| formula | space group | method | remark | longitudinal wave speed cL [km s⁻¹] | vt [km s⁻¹] | mean sound velocity vm [km s⁻¹] | Debye characteristic temperature [K] | glass limit of κ_lat [W/(m K)] |
|---|---|---|---|---|---|---|---|---|
| La3FeSn | P4mm | r2SCAN meta-GGA | metallic, and in good metals electrons carry most of the heat | 3.56 | 2.00 | 2.23 | 216 | 0.45 |